Simulation summary

PBEsol gives calcium squarate [I41/amd] a ΔEf of -1.18 eV/atom.
r2SCAN+rVV10 predicts that Cs3IrBr7 [P4/mbm] has a ΔEf of -1.28 eV/atom.
optB86b-vdW predicts that Rb2LaBiS4 [P2/m] (remark: doubtful: it includes the strain energy of another functional's geometry) has a ΔEf of -1.51 eV/atom.
r²SCAN gives Co4Si3P [R3] a ΔEf of -0.38 eV/atom.